DFT results

* YPd2Au5 in Pbam: r²SCAN states at the Fermi level 0.26 per eV per atom
* ordered BaMg0.75Zn0.25 in P4/mmm: r²SCAN states at the Fermi level 0.77 per eV per atom
* Ni3Rh3Ir2 in C2/m: r²SCAN states at the Fermi level 1.21 per eV per atom
* Y2Co3Ru in P63/mmc: r²SCAN states at the Fermi level 0.60 per eV per atom
* NpIn7 in Fm-3m: r²SCAN states at the Fermi level 0.53 per eV per atom
* Sc5Ni9Si7 in P-6: r²SCAN states at the Fermi level 0.32 per eV per atom
* Ba4CuZn3 in Pmm2: r²SCAN states at the Fermi level 1.03 per eV per atom
* BaAg2InTe4 in I-42m: r2SCAN+rVV10 states at the Fermi level 0.43 per eV per atom